Calculated properties

PBEsol+DMFT gives PdAu4Ag3 [I4/mmm] (+1.2% biaxial strain in the (001) plane) a largest lasting magnetic moment of any d shell in the paramagnetic regime of 0.008 Bohr magnetons, an instantaneous d-shell moment (maximum over sites) of 0.590 Bohr magnetons and a quasiparticle mass renormalisation of 1.006.

In experiments on K2TiF6 (P-3m1), the density is 3.012 g/cm³ (relative density). r2SCAN predicts that K2TiF6 [#186] has a G of 14.4 GPa, a modulus of elasticity of 36.7 GPa, a lateral contraction ratio ν of 0.28, a density of 2.98 g/cc, a bulk modulus (K) of 27.4 GPa and an A_U of 0.03.

r2SCAN+rVV10 gives Rb5Hf24Cl29 [#12] an atomic volume of 24.6 Å³ per atom.

r2SCAN predicts that Sn-119 Moessbauer spectrometry of Y3PtGa3Sn2 [#189] has a δ(Sn) relative to CaSnO3 or SnO2 of 1.89 mm/s, a ΔE_Q(Sn) of 1.57 mm/s, a V_zz(Sn) of -18.9 ×10²¹ V/m² and a η_Q(Sn) of 0.00.

r2SCAN predicts that RbAgIrF6 [#5] has an Ir magnetic moment of 0.51 Bohr magnetons.

r2SCAN gives Mg6Sn2N [#225] an imaginary part of the interband dielectric function at 3 eV of 22 and an imaginary part of the interband dielectric function at 5 eV of 4.6.

r2SCAN predicts that LaMoN3 [#99] has a V_zz(La) of 7.43 ×10²¹ V/m², a η_Q(La) of 0.00, a magnitude of e²qQ/h at the La site of 37.0 MHz, a max. NQR freq. (La) of 7.93 MHz, a V_zz(Mo) of 12.7 ×10²¹ V/m² and a η_Q(Mo) of 0.00.

r2SCAN predicts that a Th7Ir3(10-11) slab [#186] (outermost layer Ir, subsurface 3 Th and 2 Th and, on the other side, outermost layer Th, subsurface Th4Ir2) has a mean specific surface energy of 1.32 J/m^2 and a tensile surface stress averaged over both faces and all in-plane directions of 1.4 N/m.

rev-vdW-DF2 predicts that La2GeBr2 [P-3m1] (+1.12% shear strain between [1-100] and [11-20]) has a strain energy of 0.280 meV/atom and a τ of 0.249 GPa.

r2SCAN+U+rVV10 predicts that Fe3TeI5 [Cm] has an atomic volume of 33.4 Å³ per atom.

r2SCAN gives NbFeB2 [#62] an unscreened plasma frequency of 2.35 eV, an RMS Fermi velocity of 3.18 ×10⁵ m/s, a ρλ of 30.0 ×10⁻¹⁶ Ω m², a plasma frequency along the direction where it is lowest of 2.23 eV, a maximum plasma energy ħω_p of 2.50 eV and a product of resistivity and electron mean free path along the most favourable axis of 27.3 ×10⁻¹⁶ Ω m².

r2SCAN predicts that YMg5Rh2 [#71] has a bare conduction-electron plasma energy E_p of 4.67 eV, a lowest unscreened intraband plasma energy over electric-field directions of 4.50 eV, a lowest plasmon excitation energy of 11.14 eV, a localized surface plasmon resonance quality factor −ε_1/ε_2 at 633 nm of 0.92, an absorptance averaged over the solar spectrum in the opaque limit of 30 % and a T_vis of a 10 nm film of 34 %.